Q: What does hybrid DFT (HSE06) give for MgGa₂GeN₄ [I-42m]?
A: The electronic permittivity is 4.89, the refractive index is 2.21, the birefringence is 0.028, the reflectance below the gap is 0.142 and the electronic polarisability is 12.4 Å³ per formula unit.